First-principles data

Calculations on MnFeGa in P63/mmc with r2SCAN yield a V/N of 13 Å³/atom.
Calculations on half-Heusler VCoSn (at 600 K) with r2SCAN yield an upper cut-off frequency enclosing 50% of the integrated spectral thermal conductivity κ(ω) for 100 nm grains of 94 cm⁻¹ and an upper cut-off frequency enclosing 90% of the integrated spectral thermal conductivity κ(ω) for 100 nm grains of 236 cm⁻¹.
With r2SCAN, we obtain for MnNiRhZn in F-43m a V/N of 13 Å³/atom.
Calculations on D022 VPt3 in I4/mmm with r2SCAN yield a CIELAB lightness L* of 84, an a* coordinate in CIELAB color space of -2, a CIELAB b* of 0.00 and a colour coordinate C* (CIELAB) of 2.
With r2SCAN+rVV10, we obtain for C21H12F3NO3 in P-1 an E_above_hull of 278 meV per atom, an energy of cohesion of 5.44 eV atom⁻¹ and a density of 1.63 g/cm³.
With r2SCAN+rVV10 shifted to the HSE06 gap, we obtain for SrAsSe3 in P21/c a calculated absorption onset energy minus bandgap of 0.19 eV, a photon energy at which the direct absorption coefficient reaches 10 μm⁻¹ of 2.64 eV, a direct-transition absorption coefficient α(589 nm) of 0.00 per μm and a theoretical maximum power conversion efficiency of a 0.5 μm thick solar cell from direct absorption of 10.7 %.
With MACE-MPA-0 (machine-learned potential), we obtain for LaPt2Mg2 in P4/mmm a lowest q = 0 optical phonon frequency ν_opt (minus sign if imaginary) of 56.37 cm⁻¹.
Calculations on Cs2TiBr4Cl2 in I4/mmm with PET-OMat-S (machine-learned potential) yield an arithmetic mean of the Voigt and Reuss shear moduli of 4.16 GPa, an aggregate Young's modulus Y (VRH) of 10.71 GPa, an elastic stiffness constant C11 of 13.98 GPa, an elastic stiffness constant C12 of 4.12 GPa, an elastic stiffness constant C13 of 6.45 GPa and an elastic stiffness constant C33 of 13.56 GPa.
With r2SCAN, we obtain for Ca3MoO6 in R-3 (at 300 K) a lattice contribution to the thermal conductivity of 6.5 W/mK, a monoisotopic lattice thermal conductivity of 6.6 W/mK, a lattice contribution to the thermal conductivity with 100 nm grains of 4.1 W/mK, a lattice heat diffusivity of 2.8 mm²/s, a ρc_v of 2.35 MJ/(m³ K) and a heat-capacity-weighted anharmonic linewidth-to-frequency ratio in percent of 2.0.
Calculations on BaBi6O4(PO4)4 in P-1 with r2SCAN yield a total (electronic + ionic) dielectric constant of 38.
Calculations on holes in BaSeF6 in R-3m with r2SCAN+SOC yield a thermopower at 300 K for a doping level of 1e+18 cm⁻³ of 681 μV K⁻¹, a thermopower at 300 K for a doping level of 1e+19 cm⁻³ of 483 μV K⁻¹, a thermopower at 300 K for a doping level of 1e+20 cm⁻³ of 289 μV K⁻¹ and a thermopower at 300 K for a doping level of 1e+21 cm⁻³ of 120 μV K⁻¹.
Calculations on LiTi2(AsO4)3 in R-3c with r2SCAN shifted to the HSE06 gap yield a photon energy at which the direct absorption coefficient reaches 1 μm⁻¹ of 4.78 eV, a calculated absorption onset energy minus bandgap of 0.50 eV, a photon energy at which the direct absorption coefficient reaches 10 μm⁻¹ of 5.00 eV, a direct-transition absorption coefficient α(589 nm) of 0.00 per μm and a theoretical maximum power conversion efficiency of a 0.5 μm thick solar cell from direct absorption of 0.0 %.
With r2SCAN, we obtain for FeNi6Pt2 in C2/m an average Fe Bader charge of 0.53 e, an average Ni Bader charge of 0.07 e and an average Pt Bader charge of -0.47 e.
With r2SCAN, we obtain for the (101) surface of Si2BP in I-42d (remark: may be polar) a surface energy σ of 1.7 J/m2.
Calculations on KZr2Ni2Bi3 in P-3m1 with r2SCAN yield a V/N of 25 Å³/atom.
With r2SCAN+rVV10 with HSE06 band edges, we obtain for S_O in C22H24N4O4Zn in P-1 (site 2i at 0.16 0.16 0.03) a zero-phonon line for electron capture in charge state +1 of 2.65 eV, a Franck–Condon relaxation energy on electron trapping by the +1 charge state of 0.18 eV, an emission maximum assuming radiative electron capture by a center of charge +1 of 2.47 eV and a 300 K emission peak width (FWHM) for capture of a CBM electron by the +1 charge state of 0.23 eV.